Simulation summary

- Mg₄TiN₄ (space group P1̄, no. 2): r2SCAN mean on site force constant (Mg) 156 N/m, mean on site force constant (Ti) 475 N/m, mean on site force constant (N) 231 N/m
- As₂SeS₂ (space group P2₁/c, no. 14): r²SCAN+rVV10 mean on site force constant (As) 163 N/m, mean on site force constant (Se) 113 N/m, mean on site force constant (S) 126 N/m
- chlorate of potash phase II: r2SCAN mean on site force constant (K) 30 N/m, mean on site force constant (Cl) 805 N/m, mean on site force constant (O) 267 N/m
- Mg₆GaO₈ (space group Fm3̄m, no. 225): r2SCAN mean on site force constant (Mg) 162 N/m, mean on site force constant (Ga) 219 N/m, mean on site force constant (O) 184 N/m
- C₄H₄ON₂S (space group P1̄, no. 2): r²SCAN+rVV10 mean on site force constant (C) 805 N/m, mean on site force constant (H) 232 N/m, mean on site force constant (O) 441 N/m, mean on site force constant (N) 806 N/m, mean on site force constant (S) 210 N/m
- CoMn₂SiO₄ (space group Cm, no. 8): r²SCAN+U mean on site force constant (Co) 96 N/m, mean on site force constant (Mn) 122 N/m, mean on site force constant (Si) 663 N/m, mean on site force constant (O) 250 N/m
- Ba₄P₂S (space group Fd3̄m, no. 227): r²SCAN+rVV10 mean on site force constant (Ba) 67 N/m, mean on site force constant (P) 69 N/m, mean on site force constant (S) 50 N/m
- BiScIn₂O₆ (space group R3, no. 146): r2SCAN mean on site force constant (Bi) 188 N/m, mean on site force constant (Sc) 215 N/m, mean on site force constant (In) 249 N/m, mean on site force constant (O) 155 N/m
- Bi₂FeAlO₆ (space group R3, no. 146): r²SCAN+U mean on site force constant (Bi) 182 N/m, mean on site force constant (Fe) 244 N/m, mean on site force constant (Al) 263 N/m, mean on site force constant (O) 175 N/m
- szomolnokite (FeSO4·H2O) (space group C2/c): r²SCAN+U mean on site force constant (Fe) 167 N/m, mean on site force constant (H) 259 N/m, mean on site force constant (S) 1231 N/m, mean on site force constant (O) 406 N/m
- Ba₂Pd(PO₄)₂ (space group C2/m, no. 12): r2SCAN mean on site force constant (Ba) 101 N/m, mean on site force constant (Pd) 337 N/m, mean on site force constant (P) 985 N/m, mean on site force constant (O) 324 N/m
- InAlSeS2 (space group Cmc21): r²SCAN+rVV10 mean on site force constant (In) 122 N/m, mean on site force constant (Al) 190 N/m, mean on site force constant (Se) 131 N/m, mean on site force constant (S) 134 N/m
- AgB₄O₆F (space group C2, no. 5): r²SCAN+rVV10 mean on site force constant (Ag) 50 N/m, mean on site force constant (B) 640 N/m, mean on site force constant (O) 471 N/m, mean on site force constant (F) 204 N/m
- NiTi₂O₂(PO₄)₂ (space group P2₁/c, no. 14): r²SCAN+U mean on site force constant (Ni) 205 N/m, mean on site force constant (Ti) 426 N/m, mean on site force constant (P) 994 N/m, mean on site force constant (O) 333 N/m
- MnFeSi (space group P-62m): r2SCAN mean on site force constant (Mn) 134 N/m, mean on site force constant (Fe) 186 N/m, mean on site force constant (Si) 198 N/m
- MnPd₄ (space group I4/m, no. 87): r2SCAN mean on site force constant (Mn) 90 N/m, mean on site force constant (Pd) 133 N/m